DFT results

When CdCu2Zr (Fm-3m) is calculated with anisotropic Eliashberg theory in r2SCAN, the superconducting temperature by anisotropic Eliashberg theory in r2SCAN is 0.0 K.